First-principles data

We ran HSE06 hybrid DFT on trigonal PbCd$_2$Se$_3$ [P3m1, trigonal] and found that its unit-cell volume (12 atoms) is 386.9 Å³. When orthorhombic MgTaPt$_6$ [Cmmm, orthorhombic] is calculated with HSE06 hybrid DFT, the unit-cell volume (16 atoms) is 246.5 Å³.